First-principles data

- MoPt2Cu (space group P4/mmm): r2SCAN meta-GGA Mo 4d orbital occupancy per atom 5.1, occupied Mo 4d band center relative to the Fermi level -3.07 eV, Pt 5d orbital occupancy per atom 8.9, occupied Pt 5d band center relative to the Fermi level -3.94 eV, Cu 3d orbital occupancy per atom 9.7, occupied Cu 3d band center relative to the Fermi level -2.40 eV
- Sn2Pd5La (space group Immm, no. 71): r2SCAN meta-GGA La 5d orbital occupancy per atom 1.9, occupied La 5d band center relative to the Fermi level -2.40 eV, La 4f orbital occupancy per atom 0.2, occupied La 4f band center relative to the Fermi level -1.99 eV, Pd 4d orbital occupancy per atom 9.3, occupied Pd 4d band center relative to the Fermi level -3.04 eV
- EuGaGe (space group P63/mmc): r2SCAN meta-GGA Ga 4p orbital occupancy per atom 2.0, occupied Ga 4p band center relative to the Fermi level -3.36 eV, Ge 4s orbital occupancy per atom 1.2, occupied Ge 4s band center relative to the Fermi level -8.97 eV, Ge 4p orbital occupancy per atom 2.8, occupied Ge 4p band center relative to the Fermi level -2.98 eV
- Zr2Ir2Ga (space group Immm): r2SCAN meta-GGA Ga 4p orbital occupancy per atom 2.4, occupied Ga 4p band center relative to the Fermi level -3.61 eV
- Al5RuLa (space group P4/mmm, no. 123): r2SCAN meta-GGA Al 3p orbital occupancy per atom 1.9, occupied Al 3p band center relative to the Fermi level -2.90 eV
- TiCr3Ga2C2 (space group P3m1): r2SCAN meta-GGA Ga 4p orbital occupancy per atom 2.2, occupied Ga 4p band center relative to the Fermi level -3.21 eV, C 2p orbital occupancy per atom 3.3, occupied C 2p band center relative to the Fermi level -4.40 eV
- SnPd8Te2 (space group C2/m, no. 12): r2SCAN meta-GGA Te 5s orbital occupancy per atom 1.7, occupied Te 5s band center relative to the Fermi level -12.44 eV, Te 5p orbital occupancy per atom 4.0, occupied Te 5p band center relative to the Fermi level -4.79 eV
- C22H22N6O4 (space group P-1): r2SCAN+rVV10 C 2p orbital occupancy per atom 2.7, carbon 2p band centre (filled states only, valence band top at zero) -5.68 eV, H 1s orbital occupancy per atom 0.7, hydrogen 1s band centre (filled states only, valence band top at zero) -6.44 eV, O 2p orbital occupancy per atom 4.6, oxygen 2p band centre (filled states only, valence band top at zero) -4.16 eV
- TiYSi2O7 (space group C2, no. 5): r2SCAN+U Y 4d orbital occupancy per atom 1.1, yttrium 4d band centre (filled states only, valence band top at zero) -5.38 eV, Ti 3d orbital occupancy per atom 2.0, titanium 3d band centre (filled states only, valence band top at zero) -3.06 eV, Si 3p orbital occupancy per atom 0.9, silicon 3p band centre (filled states only, valence band top at zero) -6.62 eV
- BaSrYWO6 (space group P-1): r2SCAN+U O 2p orbital occupancy per atom 5.0, oxygen 2p band centre (filled states only, valence band top at zero) -4.03 eV
- ScCsF4 (space group Cmcm, no. 63): r2SCAN meta-GGA Cs 5p orbital occupancy per atom 5.9, cesium 5p band centre (filled states only, valence band top at zero) -4.07 eV, Sc 3d orbital occupancy per atom 1.0, scandium 3d band centre (filled states only, valence band top at zero) -1.99 eV, F 2p orbital occupancy per atom 5.6, fluorine 2p band centre (filled states only, valence band top at zero) -1.18 eV
- C7H8N2O3S (space group P-1, no. 2): r2SCAN+rVV10 C 2p orbital occupancy per atom 2.5, carbon 2p band centre (filled states only, valence band top at zero) -5.23 eV, H 1s orbital occupancy per atom 0.7, hydrogen 1s band centre (filled states only, valence band top at zero) -5.61 eV, O 2p orbital occupancy per atom 4.5, oxygen 2p band centre (filled states only, valence band top at zero) -3.67 eV
- AlCu2LaGe (space group P4/nmm, no. 129): r2SCAN meta-GGA Al 3p orbital occupancy per atom 2.4, occupied Al 3p band center relative to the Fermi level -2.77 eV, Ge 4s orbital occupancy per atom 1.4, occupied Ge 4s band center relative to the Fermi level -8.69 eV, Ge 4p orbital occupancy per atom 3.3, occupied Ge 4p band center relative to the Fermi level -2.75 eV
- AuNiLaGe2 (space group I-4m2, no. 119): r2SCAN meta-GGA Au 5d orbital occupancy per atom 9.5, occupied Au 5d band center relative to the Fermi level -5.56 eV, Ge 4s orbital occupancy per atom 1.4, occupied Ge 4s band center relative to the Fermi level -9.08 eV, Ge 4p orbital occupancy per atom 3.0, occupied Ge 4p band center relative to the Fermi level -3.42 eV
- TlCa2PuCl8 (space group P2/m): r2SCAN+U Cl 3p orbital occupancy per atom 5.6, chlorine 3p band centre (filled states only, valence band top at zero) -2.59 eV
- Sr2GdCu2NbO8 (space group I4/mcm): r2SCAN+U Nb 4d orbital occupancy per atom 2.5, niobium 4d band centre (filled states only, valence band top at zero) -4.52 eV, O 2p orbital occupancy per atom 5.1, oxygen 2p band centre (filled states only, valence band top at zero) -2.82 eV
- InTiPd2 (space group P4/mmm, no. 123): r2SCAN meta-GGA In 5p orbital occupancy per atom 2.3, occupied In 5p band center relative to the Fermi level -3.36 eV
- Al2SrH8 (space group C2/m, no. 12): r2SCAN meta-GGA Al 3p orbital occupancy per atom 1.8, aluminum 3p band centre (filled states only, valence band top at zero) -1.61 eV, H 1s orbital occupancy per atom 1.3, hydrogen 1s band centre (filled states only, valence band top at zero) -1.89 eV
- Pd3K2Te4 (space group Fmmm, no. 69): r2SCAN+rVV10 Te 5p orbital occupancy per atom 4.4, tellurium 5p band centre (filled states only, valence band top at zero) -3.03 eV
- Al4Au4Mg3 (space group Immm, no. 71): r2SCAN meta-GGA Au 5d orbital occupancy per atom 9.7, occupied Au 5d band center relative to the Fermi level -5.63 eV, Al 3p orbital occupancy per atom 2.7, occupied Al 3p band center relative to the Fermi level -3.72 eV
- RbTaAs2O8 (space group C2/m, no. 12): r2SCAN meta-GGA Rb 4p orbital occupancy per atom 6.0, rubidium 4p band centre (filled states only, valence band top at zero) -7.70 eV, Ta 5d orbital occupancy per atom 2.3, tantalum 5d band centre (filled states only, valence band top at zero) -4.22 eV, As 4s orbital occupancy per atom 0.5, arsenic 4s band centre (filled states only, valence band top at zero) -8.49 eV
- SrNi2(AsO4)2·2H2O (space group C2/m, no. 12): r2SCAN+U Ni 3d orbital occupancy per atom 8.2, nickel 3d band centre (filled states only, valence band top at zero) -2.38 eV, H 1s orbital occupancy per atom 0.4, hydrogen 1s band centre (filled states only, valence band top at zero) -7.88 eV, As 4s orbital occupancy per atom 0.5, arsenic 4s band centre (filled states only, valence band top at zero) -8.69 eV
- MoFe4Al3 (space group P4/mmm): r2SCAN meta-GGA Mo 4d orbital occupancy per atom 5.4, occupied Mo 4d band center relative to the Fermi level -2.94 eV, Fe 3d orbital occupancy per atom 6.8, occupied Fe 3d band center relative to the Fermi level -2.57 eV, Al 3p orbital occupancy per atom 2.5, occupied Al 3p band center relative to the Fermi level -3.98 eV
- Bi3YLa3 (space group P213, no. 198): r2SCAN+rVV10 Bi 6s orbital occupancy per atom 1.6, occupied Bi 6s band center relative to the Fermi level -11.06 eV, Bi 6p orbital occupancy per atom 3.6, occupied Bi 6p band center relative to the Fermi level -2.64 eV
- C13H14Cl2CoN2 (space group P21/m, no. 11): r2SCAN+rVV10 N 2p orbital occupancy per atom 3.6, nitrogen 2p band centre (filled states only, valence band top at zero) -5.53 eV, H 1s orbital occupancy per atom 0.7, hydrogen 1s band centre (filled states only, valence band top at zero) -6.11 eV, Co 3d orbital occupancy per atom 7.3, cobalt 3d band centre (filled states only, valence band top at zero) -2.00 eV
- C16H9ClO4 (space group P-1, no. 2): r2SCAN+rVV10 Cl 3p orbital occupancy per atom 5.1, chlorine 3p band centre (filled states only, valence band top at zero) -3.02 eV
- Os2NbLu (space group P4/mmm, no. 123): r2SCAN meta-GGA Lu 5d orbital occupancy per atom 2.3, occupied Lu 5d band center relative to the Fermi level -2.97 eV, Lu 4f orbital occupancy per atom 14, occupied Lu 4f band center relative to the Fermi level -4.16 eV, Nb 4d orbital occupancy per atom 4.0, occupied Nb 4d band center relative to the Fermi level -3.75 eV
- RuSrAs2 (space group P4/nmm, no. 129): r2SCAN meta-GGA Ru 4d orbital occupancy per atom 7.6, occupied Ru 4d band center relative to the Fermi level -2.42 eV, As 4s orbital occupancy per atom 1.7, occupied As 4s band center relative to the Fermi level -10.91 eV, As 4p orbital occupancy per atom 3.7, occupied As 4p band center relative to the Fermi level -3.08 eV
- Cu3MnS4 (space group P-43m): r2SCAN meta-GGA Cu 3d orbital occupancy per atom 9.6, copper 3d band centre (filled states only, valence band top at zero) -2.68 eV, Mn 3d orbital occupancy per atom 5.6, manganese 3d band centre (filled states only, valence band top at zero) -3.25 eV, S 3p orbital occupancy per atom 4.7, sulfur 3p band centre (filled states only, valence band top at zero) -4.03 eV
- IrBi3O7 (space group P-1, no. 2): r2SCAN meta-GGA O 2p orbital occupancy per atom 4.9, occupied O 2p band center relative to the Fermi level -3.75 eV
- Ba7CrB6O18 (space group P-1, no. 2): r2SCAN+U Ba 5p orbital occupancy per atom 5.9, barium 5p band centre (filled states only, valence band top at zero) -10.48 eV, Cr 3d orbital occupancy per atom 4.0, chromium 3d band centre (filled states only, valence band top at zero) -3.04 eV, B 2p orbital occupancy per atom 1.1, boron 2p band centre (filled states only, valence band top at zero) -3.94 eV
- Zn6Cu6Ti (space group Immm, no. 71): r2SCAN meta-GGA Ti 3d orbital occupancy per atom 3.1, occupied Ti 3d band center relative to the Fermi level -1.28 eV, Cu 3d orbital occupancy per atom 9.8, occupied Cu 3d band center relative to the Fermi level -3.29 eV, Zn 3d orbital occupancy per atom 10, occupied Zn 3d band center relative to the Fermi level -7.48 eV